Simulation summary

compound & symmetry & functional & mass-specific isochoric heat capacity at 298 K [J/g·K] \\
\hline
CaScO(BO$_3$) & Pnma & r²SCAN & 0.744 \\
CrAsSe$_3$ & Pnma & r2SCAN+rVV10 & 0.323 \\